First-principles data

Within PBEsol+DMFT, InAgAu<sub>2</sub>Co in P3m1 is found to have a maximum dynamically screened moment of a d shell in the paramagnetic state of 1.420 Bohr magnetons, a max. instantaneous d moment of 1.766 Bohr magnetons and a quasiparticle mass renormalisation of 4.619. Ce<sub>2</sub>SrK<sub>3</sub>S<sub>6</sub> in C2/m was studied in HSE06, where its theoretical energy band gap equals 0.33 eV. Within r²SCAN, rock salt-derived NbMg<sub>2</sub>N<sub>3</sub> in C2/m is found to have a conduction-band effective mass at 3° from [10−1] of 1.3 mₑ and an electron effective mass perpendicular to that direction of 0.34 mₑ. gamma-iron oxyhydroxide in Cmcm was studied in r²SCAN+U, where its DOS effective mass m<sub>d</sub>* of the conduction band equals 6.3 mₑ, its effective conduction band density of states (300 K) equals 3.9e+20 per cm³, its splitting between the lowest CB and the next like-spin CB equals 0.00 eV, its hole effective mass equals 2.7 mₑ, its density of states effective mass of holes equals 6.7 mₑ and its effective density of states for holes at T = 300 K equals 4.4e+20 per cm³. C<sub>3</sub>H<sub>9</sub>ClGe in P2<sub>1</sub>/m was studied in HSE06+D3, where its theoretical direct gap E<sub>g</sub>,dir equals 6.817 eV. Within HSE06, LiRbO in P4/nmm is found to have a theoretical lowest direct bandgap of 3.61 eV. The Te<sub>Cl</sub> defect in a sheet of ZnCaAsCl (1 in 8) was studied in LDA (remark: doubtful: it includes the strain energy of another functional's geometry), where its substitution energy equals 3.36 eV. Pt2SiGe3 in Pn-3m was studied in GGA-PBEsol, where its V/N equals 17.5 A^3/atom. An As<sub>Si</sub>-Zr<sub>Si</sub> pair in quartz (silica) in P3<sub>2</sub>21 was studied in HSE06 (remark: the host may rearrange around As_Si–Zr_Si(-1); shallow levels aren't counted), where its most negative stable charge state equals -1 e. Within r²SCAN, RbRhSe<sub>2</sub>O<sub>8</sub> in R-3 is found to have a V/N of 15.1 A^3/atom. Within r²SCAN, Zn<sub>16</sub>PdZr<sub>2</sub> in R3m is found to have an unscreened Drude plasma energy of 3.79 eV, a lowest unscreened intraband plasma energy over electric-field directions of 3.73 eV, a position of the lowest plasmon resonance of 13.50 eV, a total solar absorptance of an opaque surface of 42 %, a VLT (10 nm film) of 24 % and a width of the photon-energy range with hyperbolic dispersion of 0.00 eV. Within r²SCAN+rVV10 with HSE06 band edges, the v<sub>H</sub> defect in C<sub>9</sub>H<sub>10</sub>N<sub>4</sub>S<sub>2</sub> in P-1 (site 2i at 0.13 0.06 0.0, in equilibrium with the phases into which the crystal would decompose) (remark: further charges may be stable) is found to have a formation energy (charge 0, Fermi level at VBM) of 1.13 eV and a formation energy (charge -1, Fermi level at VBM) of 4.09 eV. TaNiBa<sub>2</sub>O<sub>6</sub> in Fm-3m was studied in r²SCAN+U, where its plasma frequency equals 2.64 eV, its root-mean-square Fermi velocity equals 4.71 ×10⁵ m/s, its λ × ρ<sub>0</sub> equals 34.8 ×10⁻¹⁶ Ω m² and its spin polarization of the current equals 100 %. neodymium orthoborate in Pnma was studied in r²SCAN, where its highest LO frequency of the IR-active modes equals 1412 cm^-1. MnLi<sub>2</sub>RbCl<sub>6</sub> in P1 was studied in r²SCAN+U+rVV10, where its theoretical lowest direct bandgap equals 1.04 eV. Within r²SCAN, Ga<sub>2</sub>Ni<sub>2</sub>Mg in P4/mbm is found to have a ρλ figure of merit along the worst transport axis of 14.5 ×10⁻¹⁶ Ω m².